{"formula": "CmSeCl", "sg": "Pnma", "xc": "DFT (r2SCAN)", "energy above hull [meV/atom]": 29, "cohesive energy [eV/atom]": 4.79, "density [g/cm³]": 8.48, "net moment [μB per formula unit]": 0.00, "formation energy with spin-orbit coupling [eV/atom]": -2.221}
{"formula": "RuCrTi2N4", "sg": "P3m1", "xc": "SevenNet-0 (machine-learned potential)", "volume [Å³ per atom]": 9.7}
{"formula": "CoYb2BaO5", "sg": "Pnma", "xc": "r2SCAN+U", "other spins edge below the valence band top [eV]": 0.25, "other spins edge above the conduction band bottom [eV]": 0.29}
{"formula": "ZnHgBe2Se4", "sg": "Cm", "case": "+5.4% shear strain between [100] and [010]", "xc": "DFT (PBEsol)", "calculated band gap [eV]": 1.06}
{"formula": "magnesium fluorosulfate (MgS2O6F2)", "sg": "P-3", "case": "CB electrons", "xc": "r2SCAN+SOC", "Seebeck coefficient at 300 K (doping 1e+18 per cm³) [μV/K]": -428, "Seebeck coefficient at 300 K (doping 1e+19 per cm³) [μV/K]": -236, "Seebeck coefficient at 300 K (doping 1e+20 per cm³) [μV/K]": -81}
{"formula": "Mn5Si", "sg": "Cmmm", "xc": "DFT (r2SCAN)", "field gradient Vzz (Si) [×10²¹ V/m²]": 0.57, "field gradient's asymmetry (Si)": 0.50}
{"formula": "Bi4Au4Cs", "sg": "P42/nmc", "xc": "r2SCAN+rVV10", "volume [Å³ per atom]": 28.2}
{"formula": "Y5ZrSb6", "sg": "C2/m", "xc": "r2SCAN-L", "density of states within about 0.4 eV of the Fermi level [states/eV per atom]": 0.285}
{"formula": "OsGd2LiO6", "sg": "P21/c", "xc": "hybrid DFT (HSE06)", "calculated least direct gap [eV]": 2.61}
{"formula": "HfZrSe2Te2", "sg": "P-3m1", "case": "+1% biaxial strain in the (0001) plane", "xc": "HSE06+D3(BJ)", "calculated band gap [eV]": 0.00}
{"formula": "Ag2AuZn4", "sg": "Cmmm", "xc": "DFT (r2SCAN)", "interband ε2 (0.5 eV)": 70, "interband ε2 (0.75 eV)": 49, "interband ε2 (1 eV)": 42, "interband ε2 (1.25 eV)": 31, "interband ε2 (1.5 eV)": 25, "interband ε2 (2 eV)": 11}
{"formula": "Cu2PtSr2", "sg": "Immm", "xc": "DFT (r2SCAN)", "width of hyperbolic range [eV]": 0.00, "mean interband ε2 from 800 to 2500 nm": 21}